AsGeSe (space group Pnna) by r2SCAN+rVV10 => ΔEf -0.20 eV atom⁻¹
Au₂F (space group C2) by r2SCAN => density of states at the Fermi level with spin-orbit coupling 0.28 per eV per atom
La2ScAlO6 (space group P21/c), N on O's site, site 4e at 0.33 0.23 0.04 by r2SCAN with HSE06 band edges (remark: further charges may be stable) => number of unpaired electrons in the +3 charge state 0.00, number of unpaired electrons in the +2 charge state 1, number of unpaired electrons in the 0 charge state 1, number of unpaired electrons in the -1 charge state 0.00
2H-Te₂W (space group P6₃/mmc), uniaxially strained by +1% along [0001] by rev-vdW-DF2 => lowest optical phonon frequency at Γ (imaginary shown as negative) 21.10 1/cm, direction-averaged lattice contribution to the thermal conductivity at 300 K 15.36 W/mK, 300 K lattice thermal conductivity (LTC) transverse to the c axis 22.08 W/mK, κL,c(300 K) 1.911 W/mK, Tr(κL)/3 at 300 K with zero isotopic mass variance 15.80 W/mK
MnN (space group F4̄3m) by r2SCAN (remark: not an altermagnet) => current spin polarization along the optimal direction 0.00 %, largest altermagnetic band splitting 0.00 eV, average AM spin splitting 0.000 eV
glassy Si₃₆.₃₆O₄₅.₄₅N₁₈.₁₈, F on the O site, mean of the individual site values, EF at the valence band top, Δμ = 0 relative to the F₂ and O₂ molecules by HSE06 (remark: this method failed its lab check in oxides; a learned potential made the glass; HSE06 spreads holes too much in silica) => formation energy of the +1 charge state -1.03 eV
AuInMgSe₂ (space group P3̄m1) by r2SCAN+rVV10 => volume 23.3 Å^3/atom
Cl₈Hg₂PdRb₂ (space group C2/m) by r2SCAN => mean clamped-ion dielectric constant 3.193, zero-frequency electronic refractive index (directional average) 1.787